ThPd intermetallic (space group Pnma, orthorhombic) by PBEsol -> unit cell volume (Z = 4) 188.3 Å³, volume per atom 23.54 Å³
Ag2ZnSiTe4 (space group I-4, tetragonal) by r2SCAN -> volume of the conventional unit cell (16 atoms) 478.1 Å³
Mn5Si3-type Zr5Si3 (space group P63/mcm, hexagonal) by optB86b-vdW -> cell volume V 305.3 Å³, number of formula units Z 2
CuHg2InTeS3 (space group P1, triclinic) by r²SCAN+SOC -> cell volume V (8 atoms) 203.7 Å³
scandium barium copper oxide ScBa2Cu3O7 (space group Pmmm, orthorhombic) by PBEsol -> volume of the conventional unit cell 162.6 Å³, number of atoms in the cell 13
SrGa2Al2 intermetallic (space group Imm2, orthorhombic) by PBE -> unit cell volume 219.5 Å³, number of formula units Z 2
cesium iridium boride CsIr2B2 (space group I4/mmm, tetragonal) by r2SCAN -> volume of the unit cell 206.9 Å³, number of formula units Z 2
cesium lithium germanide CsLi3Ge4 (space group P-43m, cubic) by r2SCAN -> unit cell volume 263.1 Å³, number of formula units Z 1